Crystal  Space group  Theory  Remark  Result
Ag4SF  P-1  r2SCAN  -  calculated lowest direct bandgap 0.76 eV
SrLaAlGeO6  F-43m  HSE06  -  calculated lowest direct bandgap 5.33 eV; calculated energy gap including spin-orbit interaction 5.32 eV; volumetric mass density 6.44 g/cm³; energy above the convex hull of competing phases 57 meV per atom
SrC2O2N2  Cc  HSE06  -  calculated lowest direct bandgap 5.49 eV; calculated energy gap including spin-orbit interaction 5.45 eV
SrPtCl6  R-3m  r2SCAN+rVV10  -  calculated lowest direct bandgap 1.82 eV; calculated energy gap including spin-orbit interaction 1.74 eV
Nd3Ni2Sb3O14  C2  r2SCAN+U  4f levels left out  calculated lowest direct bandgap 2.75 eV
Li2ZnSnTe4  I-42m  HSE06  -  calculated lowest direct bandgap 1.39 eV
InOsO4  P21/c  HSE06  -  calculated lowest direct bandgap 2.08 eV
MgZnSi2As4  I-4  HSE06  -  calculated lowest direct bandgap 1.81 eV; calculated energy gap including spin-orbit interaction 1.75 eV; volumetric mass density 4.10 g/cm³; energy above the convex hull of competing phases 12 meV per atom